| formula | space group | method | remark | result |
|---|---|---|---|---|
| AgAlSnS4 | I-4, #82 | r2SCAN | - | unit cell volume 338.5 Å³; number of formula units Z 2 |
| ordered Na0.5Li0.5GdSi2N4 | Pca2_1, #29 | HSE06 | - | unit cell volume 733.4 Å³; number of atoms in the cell 64 |
| ScGa2AlO6 | R3 | MACE-MPA-0+D3(BJ) (machine-learned potential) | - | unit cell volume (hexagonal axes, Z = 3) 296.9 Å³ |
| KRuHf2O6 | C2/m, #12 | MACE-MPA-0 (machine-learned potential) | - | unit cell volume (20 atoms) 299.8 Å³ |
| Bi2MnGaO6 | Cm, #8 | r2SCAN+U+rVV10 | - | unit cell volume 257.0 Å³; number of atoms in the cell 20 |
| ordered In0.5Al0.25Ga0.25O | C2, #5 | MACE-MPA-0 (machine-learned potential) | - | unit cell volume (16 atoms) 293.4 Å³ |
| CoIn2Cu2 | Fmmm, #69 | r2SCAN | doubtful | unit cell volume (Z = 4) 327.0 Å³ |
| PdTaBO6 | P4_2/m, #84 | r2SCAN | - | unit cell volume (Z = 2) 167.9 Å³; volume per atom 9.330 Å³ |
| K4InO3 | P-1 | r2SCAN | - | unit cell volume 342.4 Å³; number of formula units Z 2; volume per atom 21.40 Å³ |
| Fr2PBr5 | I4mm, #107 | HSE06 | - | unit cell volume 681.6 Å³; number of atoms in the cell 16 |
| Hf4PdZn | Cmmm | GAM | - | unit cell volume (12 atoms) 240.4 Å³ |
| LiTlO | Pmmn, #59 | MACE-MPA-0 (machine-learned potential) | doubtful: it relaxed to a cell whose proportions differ from the given one's by over 8% | unit cell volume 115.6 Å³; number of atoms in the cell 6 |